Task: estimate the r2SCAN+U result for TiVF6 [Fm-3m, #225].
Answer: average Bader volume of Ti 6.7 Å^3, average Bader volume of V 9.6 Å^3 and average Bader volume of F 15.4 Å^3

Task: estimate the r²SCAN result for CoRh6Pt [P4/mmm, #123].
Answer: average Bader volume of Co 10.2 Å^3, average Bader volume of Rh 13.9 Å^3 and average Bader volume of Pt 15.7 Å^3

Task: estimate the r²SCAN result for PdSi [P4/nmm].
Answer: average Bader volume of Pd 16.4 Å^3 and average Bader volume of Si 12.0 Å^3

Task: estimate the r2SCAN+rVV10 result for C4H6CuN6Na2O4 [P2/c, #13].
Answer: average Bader volume of Na 8.6 Å^3, average Bader volume of Cu 11.6 Å^3, average Bader volume of C 7.3 Å^3, average Bader volume of O 15.5 Å^3, average Bader volume of N 14.4 Å^3 and average Bader volume of H 6.3 Å^3

Q: What does r2SCAN+U give for KFeCl2F [P4/mmm, #123]?
A: The average Bader volume of K is 20.2 Å^3, the average Bader volume of Fe is 10.6 Å^3, the average Bader volume of Cl is 28.6 Å^3 and the average Bader volume of F is 15.2 Å^3.

Task: estimate the r²SCAN result for ScMg2Ni [Cmcm, #63].
Answer: average Bader volume of Sc 14.5 Å^3, average Bader volume of Mg 10.3 Å^3 and average Bader volume of Ni 38.7 Å^3

Q: What does r2SCAN+rVV10 give for BSeCl [C2/m, #12]?
A: The average Bader volume of B is 6.3 Å^3, the average Bader volume of Se is 33.9 Å^3 and the average Bader volume of Cl is 30.9 Å^3.

Task: estimate the r2SCAN+rVV10 result for C8H11N9O5 [P21/m, #11].
Answer: average Bader volume of C 7.6 Å^3, average Bader volume of H 4.8 Å^3, average Bader volume of O 17.8 Å^3 and average Bader volume of N 12.1 Å^3